Computed values

crystal	symmetry	theory	result
Sn3Si2	Imm2	HISS	unit cell volume 560.5 Å³; number of formula units Z 4
LiLaTi2O6	R3	SevenNet-l3i5 (machine-learned potential)	unit cell volume (hexagonal axes, 30 atoms) 351.1 Å³